DFT results

revTPSS gives MoW3 [Pm-3m] a density of electronic states g(E) within roughly 0.2 eV on either side of the Fermi level of 1.275 states/eV per atom and an average Fermi velocity of 4.255 10⁵ m/s. GGA-PBE predicts that TaScSr2O6 [P21/c] has a formation enthalpy of -3.2 eV/atom. HSE06 predicts that AlSbO3 [R-3] has a theoretical band gap of 3.9 eV. PET-OMAD, harmonic (on a structure that the potential relaxed and DFT didn't) gives CuCaH2 [P4/mmm] a minimum optical mode frequency at Γ from a machine-learning force field (MLFF, imaginary modes negative) of 177 1/cm, a highest Γ-point phonon frequency without LO-TO splitting (machine-learning potential) of 1076 1/cm, a lowest cell-doubling zone-boundary phonon frequency (MLIP, imaginary modes shown as negative) of -42 1/cm, a largest imaginary phonon frequency from a machine-learning potential (given as negative, 0 if none) of -42 1/cm and an upper limit of the phonon spectrum predicted by an ML potential of 1079 1/cm. r²SCAN gives Cu2SmSi2 [I4/mmm] a cell volume per atom of 16 Å3/atom. GGA-PBEsol gives ScMgPt2 [Fm-3m] a cell volume per atom of 16 Å3/atom. GGA-PBEsol predicts that YRbS2 [R-3m] has a Hill shear modulus of 28.84 GPa, a Young's modulus (Voigt–Reuss–Hill average) of 71.70 GPa, an elastic tensor component C11 of 90.32 GPa, an elastic tensor component C12 of 24.92 GPa and an elastic tensor component C13 of 26.19 GPa. r²SCAN predicts that Sn3Cd2Hf5B6 [R3m] has a magnetization M of 0.0 Bohr magnetons per atom. DD-r2SCANH with spin-orbit coupling predicts that γ-CuBr [F-43m] has a DD-r2SCANH minimum direct gap minus fundamental gap of 0.00 eV. r2SCAN+rVV10 gives Tl2RbBS3 [P21/m] a cell volume per atom of 26 Å3/atom. LDA predicts that Ni2LiSi [Fm-3m] has a density of electronic states g(E) within roughly 0.2 eV on either side of the Fermi level of 0.538 states/eV per atom and an average Fermi velocity of 5.500 10⁵ m/s. r2SCAN+rVV10 predicts that Li2CuBr2Cl [Cmc21] has a magnetization M of 0.0 Bohr magnetons per atom.